Crystal	Space group	System	Method	Remark	Result
Li2AgAsI6	R-3	at 2 GPa	DFT (r2SCAN)	-	harmonic mean of the directional hole effective masses 0.533 m₀
Ba2 Ca1 O8 Ta2	R-3m, #166	-	DFT (PBEsol)	doubtful	harmonic mean of the directional hole effective masses 2.842 m₀
C7H11NO5	P-1	+2% uniaxial strain along [010], other dimensions held	r²SCAN+D3(BJ)	doubtful	harmonic mean of the directional hole effective masses 6.835 m₀
C8H18N2S4	C2/m, #12	-	r²SCAN+rVV10	-	harmonic mean of the directional hole effective masses 2.641 m₀
Cu2 Ga1 In1 O4	C2/m, #12	-	r²SCAN-L	doubtful	harmonic mean of the directional hole effective masses 3.082 m₀
Al2SSe2	I41md	at 1 GPa	TM	-	harmonic mean of the directional hole effective masses 0.495 m₀
Ag2 Cl6 Sn1	R-3, #148	-	r²SCAN+D3(BJ)	doubtful	harmonic mean of the directional hole effective masses 2.267 m₀
NaIBr2	R-3m	-	TASK	-	harmonic mean of the directional hole effective masses 1.558 m₀
ordered Ta0.5Nb0.5N	Pc, #7	-	DFT (r2SCAN)	-	harmonic mean of the directional hole effective masses 0.193 m₀
Ag2InGaSe4	I-42m	-	r²SCAN+D3(BJ)-ATM	-	harmonic mean of the directional hole effective masses 0.140 m₀
Ge1 Se3 Tl2	P-1, #2	biaxial ε∥ = -0.75%, (001) plane	DFT (r2SCAN)	-	harmonic mean of the directional hole effective masses 0.669 m₀; E_strain 0.421 meV/atom; avg. in-plane stress (+ = tension) -0.224 GPa
Cd3HgSe4	R3m	-	SCAN	doubtful: the gap is so narrow that the bands may be inverted	harmonic mean of the directional hole effective masses 0.079 m₀
Fr2 K6 Se1 Te3	Fmm2, #42	-	DFT (PBEsol)	-	harmonic mean of the directional hole effective masses 1.594 m₀; VRH shear modulus G 3.63 GPa; aggregate Young's modulus Y (VRH) 10.00 GPa; Hill-averaged Poisson ratio 0.377; polycrystalline longitudinal elastic wave velocity vl 2.321 km/s
HgAlInSe2Te2	C2	-	DFT (PBEsol)	-	harmonic mean of the directional hole effective masses 0.185 m₀
K2 Li1 Na1 S2	C2, #5	-	PBEsol+D3(BJ)	-	harmonic mean of the directional hole effective masses 0.934 m₀
As1 B1 Ga1 P1	R3m, #160	-	optB88-vdW	-	harmonic mean of the directional hole effective masses 0.206 m₀; VRH shear modulus G 67.75 GPa; aggregate Young's modulus Y (VRH) 162.5 GPa; elastic stiffness c11 182.8 GPa; elastic stiffness c12 42.71 GPa
Ge1 In1 S1	R-3m, #166	-	DFT (r2SCAN)	-	harmonic mean of the directional hole effective masses 0.188 m₀
NaBrCl2	P63/mmc	-	DFT (r2SCAN)	-	harmonic mean of the directional hole effective masses 2.099 m₀
Ba2 F6 Mg1	I4/mmm, #139	-	PBEsol+D3	doubtful	harmonic mean of the directional hole effective masses 2.558 m₀
S1 Se1 Sr4 Te2	Cmmm, #65	-	DFT (r2SCAN)	-	harmonic mean of the directional hole effective masses 0.430 m₀; highest phonon frequency at q = 0 for the cell used in the calculation 175.3 cm⁻¹; E_mix (ref. Sr4SeTe3 and Sr4SeS3, both Cmmm) 58.22 meV/atom
Mg2C3	Pnnm	-2% biaxial strain in the (001) plane	rSCAN	-	harmonic mean of the directional hole effective masses 1.287 m₀; E_strain 6.930 meV/atom; avg. in-plane stress (+ = tension) -4.195 GPa
Sc2Se3 (scandium sesquiselenide)	Fddd, #70	-	DFT (PBEsol)	-	harmonic mean of the directional hole effective masses 0.292 m₀
Br6 Cs1 Fr2 K3	C2/m, #12	-	DFT (r2SCAN)	-	harmonic mean of the directional hole effective masses 1.497 m₀; highest phonon frequency at q = 0 for the cell used in the calculation 117.0 cm⁻¹; E_mix (ref. FrKBr2 and CsKBr2, both R-3m) 0.451 meV/atom
Cl3 F3 Ra1 Sn1	P1, #1	-	rev-vdW-DF2	doubtful	harmonic mean of the directional hole effective masses 6.190 m₀
Ag1 Al2 Na1 Te4	I-4, #82	-	SG4	-	harmonic mean of the directional hole effective masses 0.368 m₀
Be1 Mg1 Te4 Zn2	P3m1, #156	-	MS1	-	harmonic mean of the directional hole effective masses 0.338 m₀
Au2 Cs4 P1 Sb1	Amm2, #38	-	DFT (PBEsol)	-	harmonic mean of the directional hole effective masses 0.860 m₀; VRH shear modulus G 5.40 GPa; aggregate Young's modulus Y (VRH) 14.64 GPa; Hill-averaged Poisson ratio 0.356; polycrystalline longitudinal elastic wave velocity vl 2.003 km/s
As1 B5 N4	I-4, #82	-	DFT (r2SCAN)	-	harmonic mean of the directional hole effective masses 0.570 m₀
Al2 Ga1 N4 Y1	P-42m, #111	-	AM05	-	harmonic mean of the directional hole effective masses 1.626 m₀
Li2CdGeSe2Te2	Fmm2	-	EV93	doubtful	harmonic mean of the directional hole effective masses 0.804 m₀
Li5 P1 Se1	P4/mmm, #123	lattice fixed to that of Li5PS	vdW-DF3-opt2	-	harmonic mean of the directional hole effective masses 0.454 m₀
Ba3MgTa2O9 (barium magnesium tantalum oxide)	P-3m1, #164	at 6 GPa	hybrid DFT (HSE06)	doubtful	harmonic mean of the directional hole effective masses 1.210 m₀